Calculated properties

film of tetragonal BaTiO₃ (210) (distorted by relaxation) on cubic RuAl (110)
functional: r2SCAN+rVV10
remark: an idealized interface; this method failed its lab check
clamped-ion interfacial 1/C: -1.4 m²/F
clamped-ion equivalent oxide thickness change ΔEOT: -0.5 Å

film of orthorhombic Si₂CN₄ (100) on fcc Al (111)
functional: r2SCAN+rVV10
remark: an idealized interface; this method failed its lab check
clamped-ion interfacial 1/C: -2.2 m²/F
clamped-ion equivalent oxide thickness change ΔEOT: -0.8 Å